Simulation summary

formula  space group  theory  mean Bader basin volume (Nb) [Å³]  mean Bader basin volume (Co) [Å³]  mean Bader basin volume (Ir) [Å³]
Nb2Co3Ir  P63/mmc  r²SCAN  13.8  11.7  19.1